Crystal; Space group; Functional; Result
GaInSc2N4; Pmm2; DFT-PBE; "unit cell volume 92.33 Å³; number of formula units Z 1; volume per atom 11.54 Å³"
Rb2TiBr2Cl4; I4/mmm; DFT-HSE06; unit cell volume (18 atoms) 553.8 Å³
YPdGe2; R-3m; MACE-MPA-0 (machine-learned potential); conventional cell volume (hexagonal axes, 12 atoms) 232.6 Å³
HgAg4P12; P2_1/c; DFT-r2SCAN; "volume of the conventional unit cell (Z = 2) 671.5 Å³; volume per atom 19.75 Å³"